DFT results

r²SCAN+rVV10 predicts that Li(O2)4 (space group R-3m) has an absorption of a small sphere in water (400 to 700 nm) of 8.9 μm²/μm³ and an absorption of a small sphere in water (700 to 1350 nm) of 19 μm²/μm³. r²SCAN+rVV10 gives BaPrAgSe2S (space group Cmcm, orthorhombic) an electron effective mass of 0.61 m_e. HISS predicts that TaNbCuAl3 (space group R3m, rhombohedral) (-1% strain applied along the [1-100] axis) has a volume of 14.8 Å³/atom. HSE06 hybrid DFT predicts that NiPdO3 (space group R-3, rhombohedral) has a calculated band gap of 2.64 eV. r2SCAN meta-GGA gives C-type Sc2O3 (at a temperature of 600 K) a median free path (heat carriers) of 31 nm, a median speed (heat carriers) of 4.4 km/s and a median lifetime (heat carriers) of 5.9 ps. DFT-LDA predicts that a neutral Sn-on-Pb antisite defect (SnPb) (site 1 of 4) in Pb4Cd3SnSe8 (space group Pm, monoclinic) (32-atom host supercell, chemical potentials taken from the elemental phases) (remark: doubtful: it includes the strain energy of another functional's geometry) has a formation energy of 0.31 eV. r2SCAN meta-GGA gives Ta3Co3N (space group Fd-3m) a shear modulus of 95.2 GPa, a Young's modulus of 253 GPa, a Poisson ratio of 0.33, a density of 13.7 g/cm³, a hydrostatic bulk modulus of 244 GPa and a universal anisotropy index of 0.27. r2SCAN meta-GGA gives the (20-3) surface of Y8Sc7CrO24 (space group P-1) a surface energy of 1.38 J/m2. r²SCAN+rVV10 predicts that La2Bi (space group I4/mmm, tetragonal) has a log moment slope with log volume of 3.33 and a hydrostatic bulk modulus of 49.3 GPa. r2SCAN meta-GGA gives Sc3PdN (space group Cmcm, orthorhombic) a density of 5.09 g/cm³. r²SCAN+rVV10 and r²SCAN predicts that Ba3BiN (space group P63/mmc) has a mean longitudinal polar phonon of 24 meV. GGA-PBEsol gives ordered Cs0.75K0.25VN2 (space group P-4m2, tetragonal) a formation energy of -0.88 eV/atom. r2SCAN meta-GGA predicts that a random alloy of V0.25Nb0.75Pt2 (space group Immm) has a mean sizes of spin moments in atomic spheres (V) of 0.85 μB. r2SCAN meta-GGA gives a configurationally random alloy of SrNb0.75Ge0.25O3 (space group Pm-3m, cubic) a mean nearest neighbour distances (Nb–O) of 2.02 Å and a mean nearest neighbour distances (Ge–O) of 1.99 Å. r²SCAN-L gives BaBi2Al2O7 (space group R32) (remark: doubtful) a hole mass (harmonic mean over directions) of 5.823 m_e. PET-OMat-S+D3(BJ) (machine-learned potential) predicts that La2TeSeS (space group P2/m) has a shear modulus (Hill average) of 13.87 GPa, a Young's modulus (Hill average) of 35.77 GPa, a highest zone-centre vibration of the computed cell of 211.6 cm⁻¹, an energy of mixing from La2Te2S and La2Se2S in the R-3m structure of 4.568 meV/atom and a Poisson's ratio (Hill average) of 0.289. HSE06 hybrid DFT predicts that SrCo7F16 (space group Fm-3m) has a formation energy of -2.61 eV/atom. r²SCAN+rVV10 gives KUS2 (space group R-3m, rhombohedral) a field gradient Vzz (K) of -1.62 ×10²¹ V/m², a field gradient's asymmetry (K) of 0.00, a quadrupole coupling size (K) of 2.36 MHz, a highest NQR line (K) of 1.18 MHz, a field gradient Vzz (S) of -0.04 ×10²¹ V/m² and a field gradient's asymmetry (S) of 0.00. r²SCAN+rVV10 gives glassy Ge29Sb7Te64 (at.%) (remark: a learned potential made the glass) a density of 5.472 g/cm³, a Young's modulus of 21.236 GPa, a mean coordination of 2.735, a mean bond length of 2.713 Å and a formation energy of 0.049 eV/atom. r²SCAN+U predicts that Ca2CrTa2O8 (space group P-1, triclinic) has a sizes of spin moments (with spin-orbit coupling, Cr) of 3.04 μB. GW (G0W0@r²SCAN) gives Lu15InO16Se8 (space group Cm, monoclinic) (start: r²SCAN) a calculated band gap of 3.01 eV. r²SCAN+rVV10 predicts that ErInTe2 (space group R-3m, rhombohedral) has a volume of 32.8 Å³/atom. r²SCAN+rVV10 with HSE06 band edges predicts that an AgGaS2(101) [I-42d]/BaF2(110) [Fm-3m] heterostructure has a valence offset (film less substrate) of 3.39 eV and a conduction offset (film less substrate) of -3.17 eV. r²SCAN+U gives CsNiF3 (space group R-3m) a percent change of axes for 1 percent of volume (a) of 0.38 and a percent change of axes for 1 percent of volume (c) of 0.24. r2SCAN meta-GGA gives TiCu2 (space group P6/mmm, hexagonal) a lattice constant a of 4.218 Å, a lattice constant c of 2.528 Å, a density of 7.458 g/cm³, a mean distance to the nearest neighbour of 2.466 Å and a mean distance from Cu to its 11 nearest neighbours of 2.620 Å. HSE06 with spin–orbit coupling gives electron transport in Ca2PtO4 (space group Pbam, orthorhombic) a Seebeck coefficient at 600 K (doping 1e+18 per cm³) of -728 μV/K, a Seebeck coefficient at 600 K (doping 1e+19 per cm³) of -529 μV/K, a Seebeck coefficient at 600 K (doping 1e+20 per cm³) of -332 μV/K and a Seebeck coefficient at 600 K (doping 1e+21 per cm³) of -146 μV/K. r2SCAN meta-GGA gives K2AgSbO4 (space group I-4, tetragonal) (in the K2NaSbO4 lattice) a lowest optical phonon at the zone centre (negative if imaginary) of -29.14 cm⁻¹. r²SCAN+rVV10 predicts that CsAu2PSe4 (space group I222) has a field gradient Vzz (Se) of 43.4 ×10²¹ V/m² and a field gradient's asymmetry (Se) of 0.86. HSE06+D3(BJ) gives SnO (space group Pmn21, orthorhombic) (biaxially strained by -1.5% in the (100) plane, cell otherwise fixed) an electron effective mass of 0.28 m_e. r2SCAN meta-GGA gives CeMg2Ni9 (space group R-3m, rhombohedral) a resistivity times mean free path along worst axis of 23.3 ×10⁻¹⁶ Ω m² and a spin polarisation of current of 29 %. HSE06 hybrid DFT predicts that Cs2CdTe2 (space group Ibam, orthorhombic) has a calculated least direct gap of 2.75 eV, a calculated band gap with spin-orbit coupling of 2.49 eV, a density of 4.51 g/cm³ and an energy above competing phases of -46 meV/atom. HSE06 with spin-orbit coupling where it matters gives Sc2Ga4O9 (space group P63/mcm, hexagonal) an electron effective mass of 0.36 m_e.